DFT results

Crystal & Space group & System & Method & Remark & Result \\
\hline
CsIn$_4$Cl$_5$ & C2/m, no. 12 & - & r2SCAN+rVV10 & - & number of electrons in occupied 5p states per Cs atom 6.0; VBM-referenced center of mass of the occupied Cs 5p partial DOS -8.25 eV; number of electrons in occupied 5s states per In atom 1.9; VBM-referenced center of mass of the occupied In 5s partial DOS -2.62 eV; number of electrons in occupied 5p states per In atom 0.8; number of electrons in occupied 3p states per Cl atom 5.5 \\
Mg$_2$ScPb & P4/mmm, no. 123 & - & HSE06 & - & wavenumber of the lowest-lying optical phonon at the Brillouin zone centre (negative if imaginary) 123.7 cm⁻¹ \\
CaAu$_4$ZnAl$_2$ & R$\bar{3}$m, no. 166 & - & r2SCAN & - & interband contribution to ε$_2$ at 0.5 eV 63; interband contribution to ε$_2$ at 0.75 eV 66; interband contribution to ε$_2$ at 1 eV 45; interband contribution to ε$_2$ at 1.25 eV 33; interband contribution to ε$_2$ at 1.5 eV 21; interband contribution to ε$_2$ at 2 eV 15 \\
BeCdGe$_2$P$_4$ & I$\bar{4}$, no. 82 & antisite Ge on the Cd sublattice & HSE06 & further charges may be stable & (+2/+1) defect level above the top of the valence band 1.30 eV; (+2/+1) defect level below the bottom of the conduction band 0.42 eV; (+1/0) defect level above the top of the valence band 1.47 eV; donor ionization energy (+1/0) 0.25 eV \\
Gd3RhAu2In3 & P-62m & - & r2SCAN & - & Fermi-level density of states 0.56 per eV per atom \\
KBiO2 & C2/c & - & r2SCAN & - & wavenumber of the lowest-lying optical phonon at the Brillouin zone centre (negative if imaginary) 65.71 cm⁻¹; mean phonon thermal conductivity κ$_{ph}$ at a temperature of 300 K 2.339 W/m-K; κ$_l$,avg (300 K, no isotope scattering) 2.342 W/m-K \\
SrAgAu$_2$Al & I$\bar{4}$m2, no. 119 & - & r2SCAN & - & unscreened free-carrier plasma energy ħω_p 5.62 eV; lowest bare plasma energy over all polarisations 4.77 eV; negative of the ratio of the real to the imaginary part of the permittivity at 633 nm 1.3; α$_s$ (opaque sample) 28 %; daylight transmittance of a 10 nm film 34 %; width of the photon-energy range with hyperbolic dispersion 0.00 eV \\
Co$_2$Al$_9$ & P2$_1$/c, no. 14 & no spin & r2SCAN+rVV10 & - & cell volume per atom 14.6 Å³/atom \\
melt-quenched amorphous Si$_{0.91}$Al$_{0.09}$O$_{0.26}$N$_{1.13}$ & - & - & r2SCAN+rVV10 & a learned potential made the glass & ρ 2.996 g/cm3; Young's modulus (Y) 230.676 GPa; average cation CN 4.052; average bond distance 1.739 Å; ΔE$_f$ -1.411 eV atom⁻¹ \\
AuCuSn$_2$ & R$\bar{3}$, no. 148 & Co on the Cu site (next to 1 Au, 1 Cu and 6 Sn), 1 in 6 & LDA & - & electronic density of states near the Fermi level (within about 0.4 eV) 0.396 states/eV per atom \\
Ti4MoBi & C2/m & - & r2SCAN & - & second-order elastic constant C$_{46}$ -2.2 GPa \\
hexagonal GaN (10$\bar{1}$0) covered by Ta (100) & - & - & r2SCAN+rVV10 & - & shortest film–substrate distance 2.11 Å; interface dipole (ID) -0.108 eV \\
melt-quenched amorphous In$_{0.1429}$Ga$_{0.1429}$Zn$_{0.1429}$O$_{0.5714}$ & - & S on the O site, mean over sites, Fermi level at the valence band's top, against orthorhombic S8 and O2 molecules & r2SCAN & the same calculation in HSE06 failed its lab check; a learned potential made the glass & formation energy for q = +2 1.22 eV; formation energy for q = +1 2.38 eV; formation energy for q = 0 2.47 eV \\
BaHgPuTe3 & P21/m & - & r2SCAN+rVV10 & - & number of electrons in occupied 5p states per Ba atom 6.0; E$_F$-referenced center of mass of the occupied Ba 5p partial DOS -13.52 eV; number of electrons in occupied 5d states per Hg atom 9.9; E$_F$-referenced center of mass of the occupied Hg 5d partial DOS -7.13 eV; number of electrons in occupied 6d states per Pu atom 2.3; number of electrons in occupied 5f states per Pu atom 5.4 \\
LaRhNiZn & R3m, no. 160 & - & LDA & - & calculated bandgap energy 0.00 eV \\
AuIn5S8 & F-43m & - & HSE06 & - & calculated bandgap energy 0.61 eV \\